First-principles data

Sr6RhAg in P-31c by r²SCAN -> shortest Sr–Rh distance 2.95 Å, shortest Sr–Ag distance 3.20 Å
cubic GaHfMgPt in F-43m by r²SCAN -> shortest Hf–Pt distance 2.82 Å, shortest Mg–Ga distance 2.82 Å, shortest Mg–Pt distance 2.82 Å
hexagonal Co<sub>3</sub>Ga<sub>2</sub>La in P6/mmm by r²SCAN -> shortest Co–Ga distance 2.46 Å, Co–Co nearest-neighbor distance 2.50 Å, shortest La–Co distance 2.81 Å
tetragonal Cu<sub>15</sub>Nb<sub>2</sub>Se<sub>20</sub>V<sub>3</sub> in P-42m by r²SCAN -> shortest V–Se distance 2.35 Å, shortest Cu–Se distance 2.40 Å, shortest Nb–Se distance 2.45 Å
monoclinic Ce<sub>4</sub>Ge<sub>6</sub>Mg<sub>7</sub> in C2/m by r²SCAN -> shortest Mg–Ge distance 2.61 Å, shortest Ce–Ge distance 3.12 Å
tetragonal Au<sub>2</sub>BaP in I-4m2 by r2SCAN+rVV10 -> shortest Au–P distance 2.43 Å, shortest Ba–P distance 3.32 Å
Pd5Te2 in C2/m by r²SCAN -> shortest Pd–Te distance 2.68 Å
hexagonal Co₂Pr₂I in P6₃/mmc, #194 by r2SCAN+rVV10 -> Co–Co nearest-neighbor distance 2.34 Å, shortest Pr–Co distance 2.98 Å, shortest Pr–I distance 3.44 Å
cubic Al<sub>3</sub>Cr<sub>2</sub>O<sub>12</sub>Y<sub>3</sub> in Ia-3d by r2SCAN+U -> shortest Al–O distance 1.77 Å, shortest Cr–O distance 2.00 Å, shortest Y–O distance 2.33 Å
monoclinic Fr<sub>2</sub>Se<sub>3</sub>Zn<sub>2</sub> in C2/m by r2SCAN+rVV10 -> shortest Zn–Se distance 2.39 Å, shortest Fr–Se distance 3.48 Å
MgRhSn in F-43m by r²SCAN -> shortest Mg–Rh distance 2.69 Å, shortest Rh–Sn distance 2.69 Å
monoclinic C<sub>8</sub>H<sub>4</sub>N<sub>8</sub>Tl<sub>2</sub> in C2/c by r2SCAN+rVV10 -> shortest C–H distance 1.08 Å, N–N nearest-neighbor distance 1.32 Å, shortest C–N distance 1.34 Å, C–C nearest-neighbor distance 1.38 Å, shortest Tl–N distance 2.80 Å
orthorhombic O<sub>2</sub>SY<sub>2</sub> in Immm by r²SCAN -> shortest Y–O distance 2.24 Å, shortest Y–S distance 2.77 Å
orthorhombic CaFeIr in Imma by r²SCAN -> Fe–Fe nearest-neighbor distance 2.59 Å, shortest Fe–Ir distance 2.62 Å, shortest Ca–Ir distance 3.02 Å
TiVRu2 in Fm-3m by r²SCAN -> shortest Ti–Ru distance 2.62 Å, shortest V–Ru distance 2.62 Å
PdIr3Se8 in C2/m by r2SCAN+rVV10 -> shortest Ir–Se distance 2.47 Å, shortest Pd–Se distance 2.52 Å